DFT results

## BaAu3Ga in #107
DFT-r2SCAN results
interband ε2 (0.5 eV): 61
interband ε2 (0.75 eV): 57
interband ε2 (1 eV): 41
interband ε2 (1.25 eV): 29
interband ε2 (1.5 eV): 14
interband ε2 (2 eV): 21

## La2Ni4GeP3 in #115
DFT-r2SCAN results
interband ε2 (0.5 eV): 43
interband ε2 (0.75 eV): 32
interband ε2 (1 eV): 23
interband ε2 (1.25 eV): 18
interband ε2 (1.5 eV): 15
interband ε2 (2 eV): 15

## SrNi5P3 in #63
DFT-r2SCAN results
interband ε2 (3 eV): 7.8
interband ε2 (5 eV): 6.3

## YSc3Ir2 in #26
DFT-r2SCAN results
interband ε2 (0.5 eV): 55
interband ε2 (0.75 eV): 36
interband ε2 (1 eV): 27
interband ε2 (1.25 eV): 21
interband ε2 (1.5 eV): 25
interband ε2 (2 eV): 16

## SrLaSe2 in #123
r²SCAN+rVV10 results
interband ε2 (3 eV): 0.32
interband ε2 (5 eV): 7.9

## GeNbS2 in #194
DFT-r2SCAN results
interband ε2 (0.5 eV): 51
interband ε2 (0.75 eV): 11
interband ε2 (1 eV): 10
interband ε2 (1.25 eV): 9.2
interband ε2 (1.5 eV): 6.6
interband ε2 (2 eV): 13

## Mg5In2Sn2 in #12
DFT-r2SCAN results
interband ε2 (3 eV): 12
interband ε2 (5 eV): 2.3

## MgPd3B in #5
DFT-r2SCAN results
interband ε2 (3 eV): 12
interband ε2 (5 eV): 5.4

## Pt14AgSb in #65
DFT-r2SCAN results
interband ε2 (3 eV): 11
interband ε2 (5 eV): 6.1

## MgTi2W in #123
DFT-r2SCAN results
interband ε2 (3 eV): 18
interband ε2 (5 eV): 11

## W5MoCr4 in P4/mmm
DFT-r2SCAN results
interband ε2 (0.5 eV): 42
interband ε2 (0.75 eV): 60
interband ε2 (1 eV): 78
interband ε2 (1.25 eV): 50
interband ε2 (1.5 eV): 34
interband ε2 (2 eV): 28

## Re3Ge7 in #63
DFT-r2SCAN results
interband ε2 (3 eV): 21
interband ε2 (5 eV): 23

## La2Ni3Ge5 in #72
DFT-r2SCAN results
interband ε2 (0.5 eV): 82
interband ε2 (0.75 eV): 44
interband ε2 (1 eV): 29
interband ε2 (1.25 eV): 24
interband ε2 (1.5 eV): 21
interband ε2 (2 eV): 19

## V4Ir2CN in #164
DFT-r2SCAN results
interband ε2 (3 eV): 18
interband ε2 (5 eV): 11

## SrRhSn2 in #63
DFT-r2SCAN results
interband ε2 (0.5 eV): 40
interband ε2 (0.75 eV): 27
interband ε2 (1 eV): 27
interband ε2 (1.25 eV): 18
interband ε2 (1.5 eV): 13
interband ε2 (2 eV): 9.6

## Ta2Ru3Rh3 in #47
DFT-r2SCAN results
interband ε2 (0.5 eV): 78
interband ε2 (0.75 eV): 43
interband ε2 (1 eV): 35
interband ε2 (1.25 eV): 34
interband ε2 (1.5 eV): 30
interband ε2 (2 eV): 29

## La2Ag2Zn15 in #166
DFT-r2SCAN results
interband ε2 (0.5 eV): 117
interband ε2 (0.75 eV): 62
interband ε2 (1 eV): 51
interband ε2 (1.25 eV): 39
interband ε2 (1.5 eV): 31
interband ε2 (2 eV): 26

## Ni9Zn2Sn in #123
DFT-r2SCAN results
interband ε2 (0.5 eV): 62
interband ε2 (0.75 eV): 73
interband ε2 (1 eV): 68
interband ε2 (1.25 eV): 47
interband ε2 (1.5 eV): 31
interband ε2 (2 eV): 20

## IrInGa in #62
DFT-r2SCAN results
interband ε2 (0.5 eV): 28
interband ε2 (0.75 eV): 23
interband ε2 (1 eV): 25
interband ε2 (1.25 eV): 19
interband ε2 (1.5 eV): 18
interband ε2 (2 eV): 16

## Mg3Zn2Ga4 in #12
DFT-r2SCAN results
interband ε2 (3 eV): 16
interband ε2 (5 eV): 3.0

## V2Co3Ga2 in #166
DFT-r2SCAN results
interband ε2 (3 eV): 28
interband ε2 (5 eV): 11

## Fe7Co in #47
DFT-r2SCAN results
interband ε2 (0.5 eV): 27
interband ε2 (0.75 eV): 18
interband ε2 (1 eV): 19
interband ε2 (1.25 eV): 21
interband ε2 (1.5 eV): 21
interband ε2 (2 eV): 18

## Y3Sc7Ni4 in #12
DFT-r2SCAN results
interband ε2 (0.5 eV): 75
interband ε2 (0.75 eV): 41
interband ε2 (1 eV): 30
interband ε2 (1.25 eV): 26
interband ε2 (1.5 eV): 22
interband ε2 (2 eV): 17

## Zr2Ru in #63
DFT-r2SCAN results
interband ε2 (0.5 eV): 54
interband ε2 (0.75 eV): 45
interband ε2 (1 eV): 35
interband ε2 (1.25 eV): 37
interband ε2 (1.5 eV): 38
interband ε2 (2 eV): 29

## Rb2SrInSb2 in Ibam
r²SCAN+rVV10 results
interband ε2 (0.5 eV): 1.3
interband ε2 (0.75 eV): 0.33
interband ε2 (1 eV): 3.1
interband ε2 (1.25 eV): 6.3
interband ε2 (1.5 eV): 5.1
interband ε2 (2 eV): 9.5

## URh6Si4 in #187
DFT-r2SCAN results
interband ε2 (3 eV): 15
interband ε2 (5 eV): 8.8

## SrCa2AgN in #123
r²SCAN+rVV10 results
interband ε2 (0.5 eV): 29
interband ε2 (0.75 eV): 7.7
interband ε2 (1 eV): 3.9
interband ε2 (1.25 eV): 2.4
interband ε2 (1.5 eV): 2.3
interband ε2 (2 eV): 3.3

## Sc2TaFe in #99
DFT-r2SCAN results
interband ε2 (0.5 eV): 48
interband ε2 (0.75 eV): 47
interband ε2 (1 eV): 46
interband ε2 (1.25 eV): 32
interband ε2 (1.5 eV): 29
interband ε2 (2 eV): 16

## Zn12Sn in #139
DFT-r2SCAN results
interband ε2 (3 eV): 7.5
interband ε2 (5 eV): 1.6

## SrPd9Ga3 in #12
DFT-r2SCAN results
interband ε2 (3 eV): 11
interband ε2 (5 eV): 4.9

## CaCuZnSn2 in #119
DFT-r2SCAN results
interband ε2 (0.5 eV): 9.2
interband ε2 (0.75 eV): 12
interband ε2 (1 eV): 13
interband ε2 (1.25 eV): 23
interband ε2 (1.5 eV): 25
interband ε2 (2 eV): 17

## Ca2Ag3Zn5 in #115
DFT-r2SCAN results
interband ε2 (3 eV): 3.6
interband ε2 (5 eV): 4.6